Within r²SCAN, Zn3Zr2 [Cmcm] is found to have a bare plasma frequency ω_pl of 3.00 eV, a root mean square (RMS) electron velocity on the Fermi surface of 2.94 ×10⁵ m/s, a ρ_0 × λ of 17.1 ×10⁻¹⁶ Ω m², a plasma frequency along the direction where it is lowest of 1.51 eV, an ω_p,max of 3.90 eV and a ρλ product along the best axis of 10.6 ×10⁻¹⁶ Ω m².

Sc2Zr4Ga3N3 [C2/c] was studied in r²SCAN, where its bare plasma frequency ω_pl equals 3.22 eV, its root mean square (RMS) electron velocity on the Fermi surface equals 5.00 ×10⁵ m/s, its ρ_0 × λ equals 25.0 ×10⁻¹⁶ Ω m², its plasma frequency along the direction where it is lowest equals 2.09 eV, its ω_p,max equals 3.66 eV and its ρλ product along the best axis equals 20.1 ×10⁻¹⁶ Ω m².